First-principles data

Formula, Symmetry, Functional, Bulk modulus [GPa]
LaPdSi3, No. 107, r²SCAN, 112